LAK gives Gd2GaAlO6 (space group Cm) (remark: another spin order may be lower) a total spin moment of 14.0 μB per formula unit.

r2SCAN+rVV10 gives La2CrAl3 (space group P63/mmc) (remark: other calculations of this phase find no net moment) a total spin moment of 3.33 μB per formula unit.

r2SCAN+rVV10 gives CaMgTe2 (space group P-3m1) a total spin moment of 0.00 μB per formula unit.

DFT-HSE06 predicts that Rh2Ni3 (space group I4/mmm) (remark: doubtful: the cell isn't fully relaxed) has a total spin moment of 5.31 μB per formula unit.

r2SCAN+rVV10 gives La3Au3Bi4 (space group I-43d) a total spin moment of 0.00 μB per formula unit.

v2-sregTM predicts that BaYb2NiO5 (space group Immm) (remark: 4f moments left out; other calculations of this phase find no net moment) has a total spin moment of 2.00 μB per formula unit.

r2SCAN+rVV10 gives Ba4PdPt (space group C2/c) a total spin moment of 0.44 μB per formula unit.

DFT-r2SCAN gives Li6BBiN2 (space group Cmmm) a total spin moment of 0.00 μB per formula unit.